DFT results

r2SCAN run on tetragonal Ca3ScIn12 (P4/mmm) finished: electric field gradient Vzz at Sc = -1.29 ×10²¹ V/m², η of the EFG at Sc = 0.00, absolute value of the nuclear quadrupole coupling constant of scandium = 6.84 MHz, highest nuclear quadrupole resonance frequency of scandium = 1.47 MHz
r2SCAN+rVV10 with HSE06 band edges run on film of hexagonal silicon nitride (10-10) on tricalcium tungstate (10-1) finished: band offset VBM(Si3N4) − VBM(Ca3WO6) = 1.91 eV, band offset CBM(Si3N4) − CBM(Ca3WO6) = 3.08 eV
BEEF-vdW run on karrooite (MgTi2O5) (Cmcm) finished: computed energy gap = 2.81 eV [lab value: band gap 3.6 eV (298 K)]
r2SCAN run on tetragonal YIr2Al2 (I4/mmm) finished: number of 4d electrons per yttrium atom in filled states = 1.9, Y 4d-band center vs. EF (occupied states) = -3.05 eV, number of 5d electrons per iridium atom in filled states = 8.2, Ir 5d-band center vs. EF (occupied states) = -2.88 eV, number of 3p electrons per aluminum atom in filled states = 2.1, Al 3p-band center vs. EF (occupied states) = -4.02 eV
r2SCAN run on tetragonal LaTiIr2Ga (I-4m2) finished: DOS within ~0.2 eV of EF = 0.750 states/eV per atom
PBEsol run on HfZrMn2Rh2Ge2 (P-4m2) finished: computed energy gap = 0.15 eV
r2SCAN+rVV10 run on rhombohedral Pd3Te8 (R-3) finished: bulk modulus B0 = 71 GPa
MS2 run on orthorhombic dialuminium titanium pentaoxide (Pnnm) finished: average electron effective mass = 2.13 m₀